Lu3Ru9Si2B4 (P6/mmm, hexagonal)
functional: r²SCAN
calculated density: 10.25 g/cm3
energy of cohesion: 6.32 eV/atom
D(E_F): 0.75 per eV per atom

MgCdSeTe (P3m1)
functional: PET-MAD-S 1.6 (machine-learned potential)
V/N: 31.1 Å^3/atom